Simulation summary

r2SCAN predicts that Ti<sub>3</sub>CSbN in #164 has a G-modulus of 80.8 GPa, a modulus of elasticity in tension of 210 GPa, a Poisson's coefficient ν of 0.30, a crystallographic density D<sub>x</sub> of 6.20 g/cm^3, a K of 175 GPa and an elastic anisotropy (universal index) of 0.11. r2SCAN gives Mg<sub>2</sub>CrRh<sub>5</sub>B<sub>2</sub> in #127 a G-modulus of 91 GPa and a modulus of elasticity in tension of 236 GPa. r2SCAN predicts that Y<sub>3</sub>Si<sub>5</sub>ON<sub>9</sub> in #57 has a G-modulus of 118 GPa, a modulus of elasticity in tension of 291 GPa, a Poisson's coefficient ν of 0.24, a crystallographic density D<sub>x</sub> of 4.26 g/cm^3, a K of 184 GPa and an elastic anisotropy (universal index) of 0.02. r2SCAN+rVV10 predicts that InNbO3 in R-3 has a G-modulus of 22 GPa and a modulus of elasticity in tension of 55 GPa.